First-principles data

Compound & Space group & System & Method & Remark & Result \\
\hline
monoclinic LiEu$_2$RuO$_6$ & No. 14 & - & r²SCAN & - & largest sphere-integrated spin magnetisation 5.99 μ_B; min E(other magnetic orders) − min E(altermagnetic orders) -1.7 meV per magnetic atom \\
LaTaS4 & I41/amd & holes & HSE06+SOC & - & S (900 K, doping 1e+18 cm⁻³) 741 μV/K; S (900 K, doping 1e+19 cm⁻³) 542 μV/K; S (900 K, doping 1e+20 cm⁻³) 345 μV/K; S (900 K, doping 1e+21 cm⁻³) 156 μV/K \\
Bi3InS6 & Cmc21 & neutral Bi-on-In antisite, 40-atom cell & LDA & - & theoretical largest gap near E$_F$ 1.057 eV; theoretical energy gap between occupied and unoccupied states 1.057 eV \\
monoclinic FrCuCl$_3$ & No. 15 & - & r2SCAN+rVV10 & - & mean atomic volume 27.2 Å^3/atom \\
hexagonal CaRh$_2$ & No. 194 & - & r²SCAN & - & ω$_p$ 4.42 eV; RMS Fermi velocity 4.66 ×10⁵ m/s; resistivity–mean free path product (ρλ) 12.4 ×10⁻¹⁶ Ω m²; minimum unscreened plasma frequency 3.50 eV; ω$_p$,max 4.82 eV; best-axis ρλ 11.0 ×10⁻¹⁶ Ω m² \\
monoclinic Fe$_3$Ge$_2$O$_8$ & No. 14 & - & r2SCAN+U & - & mean atoms-in-molecules (AIM) basin volume for Fe 8.2 Å3; mean atoms-in-molecules (AIM) basin volume for Ge 7.8 Å3; mean atoms-in-molecules (AIM) basin volume for O 13.1 Å3 \\
trigonal Ge$_2$SnS$_2$Te & No. 156 & - & r²SCAN & - & theoretical E$_g$ (direct) 0.632 eV \\
monoclinic H$_2$MnAsO$_5$ & No. 15 & neutral lithium interstitial, 36-atom supercell, referenced to the pure elements & GGA-PBEsol & not the ground state & defect formation energy -1.96 eV \\
HoCoSi2 & Cmcm & - & r²SCAN & - & shear modulus of elasticity 65.5 GPa; Young's modulus of elasticity 170 GPa; Poisson's ratio σ 0.29; ρ 7.33 g/cc; hydrostatic bulk modulus 135 GPa; universal anisotropic index 0.20 \\
pyrite-type PdAs$_2$ (100) deposited on cubic GeTe (100) & - & - & r2SCAN+rVV10 & this method failed a lab check: work of separation & ideal work of separation (W$_{sep}$) 1.06 J m⁻² \\
monoclinic C$_7$H$_{10}$CuF$_6$NS$_2$ & No. 15 & - & r2SCAN+rVV10 & - & principal EFG component V$_{zz}$ at the N site -6.05 ×10²¹ V/m²; asymmetry parameter η of the N EFG tensor 0.07; N quadrupolar coupling magnitude 2.99 MHz; frequency of the uppermost N NQR line 2.30 MHz; principal EFG component V$_{zz}$ at the Cu site -1.38 ×10²¹ V/m²; asymmetry parameter η of the Cu EFG tensor 0.14 \\
AuIr2O2F8 & P-1 & - & r²SCAN & - & theoretical band gap 0.00 eV \\